Simulation summary

| Compound | Symmetry | Case | Functional | Thermoelectric power (TEP) at 600 K with doping of 1e+18 per cubic centimetre [μV/K] | Thermoelectric power (TEP) at 600 K with doping of 1e+19 per cubic centimetre [μV/K] | Thermoelectric power (TEP) at 600 K with doping of 1e+20 per cubic centimetre [μV/K] |
|---|---|---|---|---|---|---|
| Na<sub>2</sub>GeTeO<sub>6</sub> | P-31c, No. 163 | electrons as charge carriers | r2SCAN + SOC | -490 | -295 | -125 |
| K<sub>2</sub>(HCO<sub>3</sub>)F·H<sub>2</sub>O | P2<sub>1</sub>/m, No. 11 | electrons as charge carriers | r2SCAN + SOC | -519 | -323 | -143 |